Calculated properties

At the r2SCAN meta-GGA level, Ti<sub>11</sub>Co<sub>4</sub>Ga<sub>9</sub> [No. 65] shows a hull distance of 14 meV atom⁻¹, an E<sub>coh</sub> per atom of 4.50 eV atom⁻¹, a DOS at the Fermi level of 0.45 per eV per atom, an unrenormalised electronic heat capacity coefficient of 25.2 mJ/(mol K²) and a density ρ of 6.54 g/cm³.

According to r2SCAN+rVV10, LiSCN [Pnma] has a C<sub>V</sub> at 50 K of 15.6 J/(mol K), a C<sub>V</sub> at 100 K of 38.8 J/(mol K), a C<sub>V</sub> at 200 K of 62.8 J/(mol K), a C<sub>V</sub> at 298 K of 74.4 J/(mol K), a C<sub>V</sub> at 600 K of 87.2 J/(mol K) and a C<sub>V</sub> at 1000 K of 93.6 J/(mol K).

According to r2SCAN, harmonic, Sc5N4 [C2/m] has a ratio of upper to lower edge energy of the lowest-energy phonon gap with the r2SCAN meta-GGA (taken as 1 if gapless) of 1, a zero-point energy (r2SCAN) of 67.1 meV atom⁻¹ and a S<sub>vib</sub>(298 K, r2SCAN) of 144.0 J/(mol K).

At the r2SCAN meta-GGA level, Ru2DySi2 [No. 139] shows a hull distance of 0.0 meV atom⁻¹, a DOS at the Fermi level of 0.42 per eV per atom, an unrenormalised electronic heat capacity coefficient of 4.90 mJ/(mol K²) and a density ρ of 8.49 g/cm³.

According to r2SCAN meta-GGA, Li4Al3Si3O12Cl [P-43n] has a C<sub>V</sub> at 50 K of 39 J/(mol K), a C<sub>V</sub> at 100 K of 131 J/(mol K), a C<sub>V</sub> at 200 K of 281 J/(mol K), a C<sub>V</sub> at 298 K of 375 J/(mol K), a C<sub>V</sub> at 600 K of 501 J/(mol K) and a C<sub>V</sub> at 1000 K of 545 J/(mol K).

According to r2SCAN meta-GGA, T2-MgAl<sub>2</sub>C<sub>2</sub> has a C<sub>V</sub> at 50 K of 5.0 J/(mol K), a C<sub>V</sub> at 100 K of 24.5 J/(mol K), a C<sub>V</sub> at 200 K of 63.0 J/(mol K), a C<sub>V</sub> at 298 K of 86.5 J/(mol K), a C<sub>V</sub> at 600 K of 112.5 J/(mol K) and a C<sub>V</sub> at 1000 K of 120.0 J/(mol K).

According to PBEsol+DMFT, Ni3Ge [I4/mmm] has an electronic specific heat coefficient of 7.088 mJ/(mol K²).

At the r2SCAN meta-GGA level, Fe5Ni4 [I4/mmm] shows a vibrational contribution to the entropy at 50 K of 12.6 J/(mol K), a vibrational contribution to the entropy at 100 K of 63.9 J/(mol K), a vibrational contribution to the entropy at 200 K of 171.9 J/(mol K), a vibrational contribution to the entropy at 298 K of 250.2 J/(mol K), a vibrational contribution to the entropy at 600 K of 400.5 J/(mol K) and a vibrational contribution to the entropy at 1000 K of 513.9 J/(mol K).